Calculated properties

When intermetallic La3RhZn (Fmmm, No. 69) is calculated with r2SCAN, the n(La 5d) per atom summed over filled states is 2.4, the band center ε_5d − EF of occupied La states is -1.69 eV, the n(La 4f) per atom summed over filled states is 0.2, the band center ε_4f − EF of occupied La states is -1.51 eV, the n(Rh 4d) per atom summed over filled states is 8.3 and the band center ε_4d − EF of occupied Rh states is -2.62 eV.

We ran r2SCAN on Sr2Cu3AgSn4 (P-4m2) and found that its n(Cu 3d) per atom summed over filled states is 9.8, its band center ε_3d − EF of occupied Cu states is -3.12 eV, its n(Ag 4d) per atom summed over filled states is 9.8, its band center ε_4d − EF of occupied Ag states is -5.27 eV, its n(Sn 5s) per atom summed over filled states is 1.6 and its band center ε_5s − EF of occupied Sn states is -7.34 eV.

We ran r2SCAN on intermetallic Zr2Cu3Ga4 (Cmce, No. 64) and found that its n(Ga 4p) per atom summed over filled states is 2.5 and its band center ε_4p − EF of occupied Ga states is -3.34 eV.

When Ca2Ni4GaGe3 (calcium nickel gallium germanide) (P-4m2, No. 115) is calculated with r2SCAN, the n(Ni 3d) per atom summed over filled states is 8.9, the band center ε_3d − EF of occupied Ni states is -2.00 eV, the n(Ga 4s) per atom summed over filled states is 1.3, the band center ε_4s − EF of occupied Ga states is -6.59 eV, the n(Ga 4p) per atom summed over filled states is 2.5 and the band center ε_4p − EF of occupied Ga states is -3.33 eV.

We ran r2SCAN on Au4Zn3Al (I4/mmm) and found that its n(Au 5d) per atom summed over filled states is 9.7, its band center ε_5d − EF of occupied Au states is -5.45 eV, its n(Zn 3d) per atom summed over filled states is 10, its band center ε_3d − EF of occupied Zn states is -8.07 eV, its n(Al 3p) per atom summed over filled states is 2.9 and its band center ε_3p − EF of occupied Al states is -4.63 eV.

We ran r2SCAN on TiVB4 (titanium vanadium boride) (P6/mmm, No. 191) and found that its n(Ti 3d) per atom summed over filled states is 2.9, its band center ε_3d − EF of occupied Ti states is -3.52 eV, its n(V 3d) per atom summed over filled states is 3.9, its band center ε_3d − EF of occupied V states is -3.39 eV, its n(B 2p) per atom summed over filled states is 2.6 and its band center ε_2p − EF of occupied B states is -5.87 eV.

When intermetallic Y5NiAg4 (P4/mmm, No. 123) is calculated with r2SCAN, the n(Y 4d) per atom summed over filled states is 2.2, the band center ε_4d − EF of occupied Y states is -1.89 eV, the n(Ni 3d) per atom summed over filled states is 8.9, the band center ε_3d − EF of occupied Ni states is -1.68 eV, the n(Ag 4d) per atom summed over filled states is 9.7 and the band center ε_4d − EF of occupied Ag states is -5.26 eV.

When intermetallic Ta12Sn3Bi (Pmmm, No. 47) is calculated with r2SCAN, the n(Bi 6s) per atom summed over filled states is 1.5, the band center ε_6s − EF of occupied Bi states is -12.49 eV, the n(Bi 6p) per atom summed over filled states is 3.4 and the band center ε_6p − EF of occupied Bi states is -4.50 eV.

When Rb4Sc3UTe8 (rubidium scandium uranium telluride) (R-3m, No. 166) is calculated with r2SCAN+rVV10, the n(Rb 4p) per atom summed over filled states is 6.0, the Rb 4p-band center vs. VBM (occupied states) is -12.54 eV, the n(Sc 3d) per atom summed over filled states is 1.6, the Sc 3d-band center vs. VBM (occupied states) is -2.98 eV, the n(U 6d) per atom summed over filled states is 2.1 and the n(U 5f) per atom summed over filled states is 3.2.

We ran r2SCAN+U on MnSbO4 (Pbcn) and found that its n(O 2p) per atom summed over filled states is 5.1 and its O 2p-band center vs. VBM (occupied states) is -3.60 eV.

We ran r2SCAN on intermetallic LaYCo (Cm, No. 8) and found that its n(Co 3d) per atom summed over filled states is 7.8 and its band center ε_3d − EF of occupied Co states is -1.84 eV.

When CsZnCrCl6 (P312) is calculated with r2SCAN+U+rVV10, the n(Cs 5p) per atom summed over filled states is 6.0, the Cs 5p-band center vs. VBM (occupied states) is -6.26 eV, the n(Zn 3d) per atom summed over filled states is 10, the Zn 3d-band center vs. VBM (occupied states) is -4.86 eV, the n(Cr 3d) per atom summed over filled states is 4.4 and the Cr 3d-band center vs. VBM (occupied states) is -1.84 eV.

When MgCd2ZnSe4 (I-4) is calculated with r2SCAN+rVV10, the n(Cd 4d) per atom summed over filled states is 10, the Cd 4d-band center vs. VBM (occupied states) is -7.71 eV, the n(Zn 3d) per atom summed over filled states is 10, the Zn 3d-band center vs. VBM (occupied states) is -6.08 eV, the n(Se 4p) per atom summed over filled states is 5.2 and the Se 4p-band center vs. VBM (occupied states) is -1.93 eV.

We ran r2SCAN on intermetallic HfFeGa2 (Pnma, No. 62) and found that its n(Hf 5d) per atom summed over filled states is 3.1, its band center ε_5d − EF of occupied Hf states is -2.30 eV, its n(Fe 3d) per atom summed over filled states is 6.8, its band center ε_3d − EF of occupied Fe states is -2.36 eV, its n(Ga 4s) per atom summed over filled states is 1.1 and its band center ε_4s − EF of occupied Ga states is -6.86 eV.

We ran r2SCAN on intermetallic Sc6Fe2Ga (Immm, No. 71) and found that its n(Ga 4p) per atom summed over filled states is 2.9 and its band center ε_4p − EF of occupied Ga states is -1.91 eV.

When intermetallic V3Al2 (C2/c, No. 15) is calculated with r2SCAN, the n(V 3d) per atom summed over filled states is 4.0, the band center ε_3d − EF of occupied V states is -1.64 eV, the n(Al 3p) per atom summed over filled states is 2.4 and the band center ε_3p − EF of occupied Al states is -3.35 eV.

When La8Sn5Te (I-4) is calculated with r2SCAN, the n(Sn 5p) per atom summed over filled states is 3.0, the band center ε_5p − EF of occupied Sn states is -1.60 eV, the n(Te 5s) per atom summed over filled states is 1.6, the band center ε_5s − EF of occupied Te states is -12.10 eV, the n(Te 5p) per atom summed over filled states is 4.4 and the band center ε_5p − EF of occupied Te states is -3.97 eV.

We ran r2SCAN on Cu5Te2Se2 (C2/m, No. 12) and found that its n(Se 4p) per atom summed over filled states is 4.8 and its band center ε_4p − EF of occupied Se states is -3.69 eV.

When Sc2Ni3Ge (R-3m) is calculated with r2SCAN, the n(Ge 4p) per atom summed over filled states is 3.3 and the band center ε_4p − EF of occupied Ge states is -4.10 eV.

When intermetallic Fe2IrGa (F-43m, No. 216) is calculated with r2SCAN, the n(Fe 3d) per atom summed over filled states is 6.7, the band center ε_3d − EF of occupied Fe states is -2.79 eV, the n(Ir 5d) per atom summed over filled states is 8.1, the band center ε_5d − EF of occupied Ir states is -3.38 eV, the n(Ga 4s) per atom summed over filled states is 1.2 and the band center ε_4s − EF of occupied Ga states is -7.97 eV.

When NiRuCuGe (F-43m) is calculated with r2SCAN, the n(Ge 4s) per atom summed over filled states is 1.4, the band center ε_4s − EF of occupied Ge states is -9.97 eV, the n(Ge 4p) per atom summed over filled states is 2.9 and the band center ε_4p − EF of occupied Ge states is -4.71 eV.

When C8H5NO4 (Pna21, No. 33) is calculated with r2SCAN+rVV10, the n(N 2p) per atom summed over filled states is 1.9 and the N 2p-band center vs. VBM (occupied states) is -7.25 eV.

When Na2BiAsSe4 (P2/m, No. 10) is calculated with r2SCAN+rVV10, the n(Se 4p) per atom summed over filled states is 4.7 and the Se 4p-band center vs. VBM (occupied states) is -2.06 eV.

We ran r2SCAN on CsYP2O7 (P21/c) and found that its n(O 2p) per atom summed over filled states is 5.0 and its O 2p-band center vs. VBM (occupied states) is -2.52 eV.

We ran r2SCAN on Rh4AuAl5 (P4/mmm) and found that its n(Rh 4d) per atom summed over filled states is 8.5, its band center ε_4d − EF of occupied Rh states is -3.50 eV, its n(Au 5d) per atom summed over filled states is 9.6, its band center ε_5d − EF of occupied Au states is -5.98 eV, its n(Al 3p) per atom summed over filled states is 2.1 and its band center ε_3p − EF of occupied Al states is -4.87 eV.

When C15H17CuN5O (P21, No. 4) is calculated with r2SCAN+rVV10, the n(N 2p) per atom summed over filled states is 3.3, the N 2p-band center vs. VBM (occupied states) is -5.10 eV, the n(H 1s) per atom summed over filled states is 0.7 and the H 1s-band center vs. VBM (occupied states) is -6.33 eV.

We ran r2SCAN on Ca5GaAl4Si5 (P-6m2) and found that its n(Ga 4s) per atom summed over filled states is 1.1, its band center ε_4s − EF of occupied Ga states is -7.90 eV, its n(Ga 4p) per atom summed over filled states is 2.7, its band center ε_4p − EF of occupied Ga states is -3.67 eV, its n(Al 3p) per atom summed over filled states is 2.5 and its band center ε_3p − EF of occupied Al states is -3.53 eV.

When intermetallic TaRu3 (Pnma, No. 62) is calculated with r2SCAN, the n(Ta 5d) per atom summed over filled states is 3.8, the band center ε_5d − EF of occupied Ta states is -3.04 eV, the n(Ru 4d) per atom summed over filled states is 7.2 and the band center ε_4d − EF of occupied Ru states is -2.96 eV.

When intermetallic Ti5Sn (Cmmm, No. 65) is calculated with r2SCAN, the n(Ti 3d) per atom summed over filled states is 2.9, the band center ε_3d − EF of occupied Ti states is -1.33 eV, the n(Sn 5s) per atom summed over filled states is 1.4, the band center ε_5s − EF of occupied Sn states is -8.28 eV, the n(Sn 5p) per atom summed over filled states is 3.4 and the band center ε_5p − EF of occupied Sn states is -3.10 eV.

When RbCrP2O5S2 (C2, No. 5) is calculated with r2SCAN, the n(O 2p) per atom summed over filled states is 4.9, the O 2p-band center vs. VBM (occupied states) is -4.22 eV, the n(S 3p) per atom summed over filled states is 4.6 and the S 3p-band center vs. VBM (occupied states) is -1.95 eV.

We ran r2SCAN on PrPdPb (P-62m) and found that its n(Pr 5d) per atom summed over filled states is 2.1, its band center ε_5d − EF of occupied Pr states is -2.25 eV, its n(Pd 4d) per atom summed over filled states is 9.3, its band center ε_4d − EF of occupied Pd states is -3.28 eV, its n(Pb 6s) per atom summed over filled states is 1.5 and its band center ε_6s − EF of occupied Pb states is -9.00 eV.

We ran r2SCAN+U on FeV(P2O7)2 (P1, No. 1) and found that its n(O 2p) per atom summed over filled states is 5.0 and its O 2p-band center vs. VBM (occupied states) is -3.13 eV.